Calculated properties

DFT (PBEsol) gives VFe2Al (P4/mmm, #123) a unit cell volume (4 atoms) of 45.18 Å³.